DFT results

| Formula | Symmetry | Case | Functional | Remark | Result |
|---|---|---|---|---|---|
| TiW2CN2 | P3m1 | - | PBEsol | without LO-TO splitting | top zone-centre optical mode 737 cm-1 |
| barium silver antimonide BaAgSb | P63/mmc | at 300 K | r²SCAN+rVV10 | - | a-axis κph within one 100 nm crystallite 2.4 W m⁻¹ K⁻¹; phonon thermal conductivity in the b direction inside one 100 nm grain 2.4 W m⁻¹ K⁻¹; single-grain lattice thermal conductivity κl (c axis, 100 nm grain) 1.7 W m⁻¹ K⁻¹ |
| quadruple perovskite BiCu3Cr4O12 | Im-3 | - | r²SCAN+U | - | m(Cu) -0.65 Bohr magnetons; m(Cr) 2.00 Bohr magnetons; m(O) -0.14 Bohr magnetons |
| Mn-Rh-Zn compound MnRh3Zn2 | Cmmm | - | r2SCAN | - | bulk modulus B0 189 GPa |
| Fm-3m PbS(100) on P-4m2 AlInAs2(001) [zincblende (100)] | - | - | r²SCAN+rVV10 with HSE06 band edges | - | valence-band offset (PbS minus AlInAs2) 0.0874 eV |
| nickel zinc arsenide Ni7ZnAs2 | I4/mmm | - | r2SCAN | - | shear modulus of elasticity 61 GPa; E-modulus 164 GPa |
| η-carbide-type Zr3Zn3O | - | - | r²SCAN, harmonic | - | ω_max (r2SCAN) 445 cm-1; r2SCAN frequency of the softest cell-doubling mode (imaginary shown as negative) 61 cm-1; upper bound over lower bound of the lowest forbidden phonon frequency range (DFT-r2SCAN, 1 if there is none) 1.73; volumetric heat capacity at 298 K in the harmonic approximation (r2SCAN) 2.423 MJ/(m³·K) |
| Nb2CrMo3 | R-3m | - | HSE06 | - | bulk modulus B0 245 GPa |
| gold scandium ruthenium oxide Au2ScRuO6 | P1 | - | r2SCAN | - | magnetization M 0.00 μB/atom |
| Nb7Mo | P4/mmm | - | PET-OMat-S (machine-learned potential) | - | min. optical phonon freq. at Γ (imag. as negative) 101.8 cm-1 |
| Hf-Nb-Mo compound HfNb2Mo3 | P4/mmm | - | r2SCAN | - | bulk modulus B0 198 GPa |
| Sc-Mg-Ru compound Sc4MgRu5 | P4/mmm | - | r2SCAN | - | orbital-resolved DOS at EF for Sc 3d (eV⁻¹ per Sc atom) 0.36; orbital-resolved DOS at EF for Ru 4d (eV⁻¹ per Ru atom) 1.22 |
| C12H6N4O2Zn | Pc | - | r2SCAN | signs depend on the cell's orientation | d12 (SHG) -2.56 pm/V; d32 (SHG) 1.95 pm/V; d11 (SHG) 0.71 pm/V; d33 (SHG) 0.31 pm/V; d13 (SHG) -0.06 pm/V; d31 (SHG) 0.02 pm/V |
| 1T-GeI2 | - | - | r²SCAN+rVV10 | - | vibrational free energy at 50 K 13 meV per atom; vibrational free energy at 100 K 3 meV per atom; vibrational free energy at 200 K -32 meV per atom; vibrational free energy at 298 K -79 meV per atom; vibrational free energy at 600 K -269 meV per atom; vibrational free energy at 1000 K -581 meV per atom |
| In-Pb compound In5Pb3 | P4/mmm | - | r2SCAN | - | unscreened plasma energy of the conduction electrons 8.31 eV; minimum unscreened plasma energy over polarizations 7.84 eV; lowest plasmon excitation energy 11.54 eV; quasi-static Q_LSPR (−ε1/ε2) at 633 nm 1.5; solar absorptivity of the opaque material 14 %; fraction of daylight transmitted by a 10-nm-thick film 14 % |
| lanthanum platinum germanide LaPtGe | I41md | - | r2SCAN | - | thermal pressure slope ∂Pth/∂T along a at 300 K 3.0 MPa/K; thermal pressure coefficient along the b axis at 300 K 3.0 MPa/K; thermal pressure coefficient along the c axis at 300 K 3.0 MPa/K |